Calculated properties

orthorhombic NiCo<sub>3</sub>Y<sub>4</sub> (Pmm2, #25) / DFT-r2SCAN / shear modulus G 28.0 GPa / tensile modulus 74.0 GPa / Poisson's ratio 0.32 / theoretical density 5.93 g/cm³ / inverse volume compressibility 68.5 GPa / A<sub>U</sub> 0.74
orthorhombic AlV<sub>2</sub> (Fmmm, #69) / DFT-r2SCAN / shear modulus G 74 GPa / tensile modulus 183 GPa
monoclinic PaYO<sub>4</sub> (C2/m, #12) / DFT-r2SCAN / shear modulus G 90 GPa / tensile modulus 235 GPa
monoclinic Sn<sub>7</sub>Hf<sub>8</sub>CaS<sub>24</sub> (Pm, #6) / r2SCAN+rVV10 / shear modulus G 23 GPa / tensile modulus 57 GPa
tetragonal AlNi<sub>6</sub>Ge (P4/mmm, #123) / DFT-r2SCAN / shear modulus G 104 GPa / tensile modulus 268 GPa
tetragonal Pt<sub>2</sub>MgScSr (I-4m2, #119) / DFT-r2SCAN / shear modulus G 30.2 GPa / tensile modulus 80.6 GPa / Poisson's ratio 0.34 / theoretical density 8.12 g/cm³ / inverse volume compressibility 81.2 GPa / A<sub>U</sub> 0.27
cubic ZnRhNiMg (F-43m, #216) / DFT-r2SCAN / shear modulus G 66.1 GPa / tensile modulus 172 GPa / Poisson's ratio 0.30 / theoretical density 7.91 g/cm³ / inverse volume compressibility 147 GPa / A<sub>U</sub> 1.1
RbLiMgS2 (I-4m2) / DFT-r2SCAN / shear modulus G 16.6 GPa / tensile modulus 41.7 GPa / Poisson's ratio 0.25 / theoretical density 2.57 g/cm³ / inverse volume compressibility 27.9 GPa / A<sub>U</sub> 1.4
orthorhombic YLaTe<sub>3</sub> (Cmcm, #63) / r2SCAN+rVV10 / shear modulus G 22.0 GPa / tensile modulus 58.0 GPa / Poisson's ratio 0.32 / theoretical density 6.03 g/cm³ / inverse volume compressibility 52.6 GPa / A<sub>U</sub> 0.96
hexagonal Rh<sub>5</sub>B<sub>4</sub> (P6<sub>3</sub>/mmc, #194) / DFT-r2SCAN / shear modulus G 91.8 GPa / tensile modulus 247 GPa / Poisson's ratio 0.35 / theoretical density 9.57 g/cm³ / inverse volume compressibility 266 GPa / A<sub>U</sub> 1.3 [experimental value: density = 9.6 g/cm³ (hexagonal, theoretical density from lattice)]
orthorhombic MnTi<sub>4</sub>N<sub>2</sub> (Cmcm, #63) / DFT-r2SCAN / shear modulus G 131 GPa / tensile modulus 314 GPa / Poisson's ratio 0.20 / theoretical density 5.43 g/cm³ / inverse volume compressibility 174 GPa / A<sub>U</sub> 0.07
trigonal Eu<sub>2</sub>H<sub>3</sub>Br (P-3m1, #164) / DFT-r2SCAN / shear modulus G 26.4 GPa / tensile modulus 65.5 GPa / Poisson's ratio 0.24 / theoretical density 6.36 g/cm³ / inverse volume compressibility 41.4 GPa / A<sub>U</sub> 0.89
orthorhombic Ga<sub>2</sub>Co<sub>3</sub>Mn (Cmmm, #65) / DFT-r2SCAN / shear modulus G 91 GPa / tensile modulus 231 GPa
trigonal Ga<sub>6</sub>Zr<sub>10</sub>C (P-31m, #162) / DFT-r2SCAN / shear modulus G 68.1 GPa / tensile modulus 171 GPa / Poisson's ratio 0.26 / theoretical density 6.82 g/cm³ / inverse volume compressibility 115 GPa / A<sub>U</sub> 0.28
triclinic C<sub>18</sub>H<sub>32</sub>Cl<sub>2</sub>N<sub>2</sub>O<sub>4</sub> (P-1, #2) / r2SCAN+rVV10 / shear modulus G 5.1 GPa / tensile modulus 13.6 GPa / Poisson's ratio 0.33 / theoretical density 1.39 g/cm³ / inverse volume compressibility 12.9 GPa / A<sub>U</sub> 3.2
hexagonal Ni<sub>2</sub>SbTe (P-6m2, #187) / DFT-r2SCAN / shear modulus G 48 GPa / tensile modulus 126 GPa
cubic Ru<sub>2</sub>Pr<sub>2</sub>O<sub>7</sub> (Fd-3m, #227) / DFT-r2SCAN / shear modulus G 82.8 GPa / tensile modulus 218 GPa / Poisson's ratio 0.32 / theoretical density 6.96 g/cm³ / inverse volume compressibility 197 GPa / A<sub>U</sub> 0.03
CaFe8In4V2O24 (C2/m) / r2SCAN+U / shear modulus G 59 GPa / tensile modulus 158 GPa
orthorhombic CuRh<sub>2</sub>Ca<sub>2</sub> (Immm, #71) / DFT-r2SCAN / shear modulus G 34.3 GPa / tensile modulus 90.6 GPa / Poisson's ratio 0.32 / theoretical density 5.86 g/cm³ / inverse volume compressibility 79.3 GPa / A<sub>U</sub> 0.72
hexagonal Re<sub>4</sub>TaC<sub>3</sub> (P-6m2, #187) / DFT-r2SCAN / shear modulus G 241 GPa / tensile modulus 599 GPa
orthorhombic PtPd<sub>3</sub>Mg<sub>2</sub> (Cmmm, #65) / DFT-r2SCAN / shear modulus G 50.3 GPa / tensile modulus 135 GPa / Poisson's ratio 0.34 / theoretical density 10.1 g/cm³ / inverse volume compressibility 138 GPa / A<sub>U</sub> 1.2
CsTlMnCl4 (P4/nmm) / r2SCAN+U / shear modulus G 7 GPa / tensile modulus 19 GPa
trigonal Bi<sub>4</sub>Co<sub>4</sub>Hf<sub>3</sub>Sc<sub>2</sub>CaTe<sub>2</sub> (P3m1, #156) / DFT-r2SCAN / shear modulus G 52 GPa / tensile modulus 131 GPa
Ba4OF6 (P42/nmc) / r2SCAN+rVV10 / shear modulus G 20 GPa / tensile modulus 55 GPa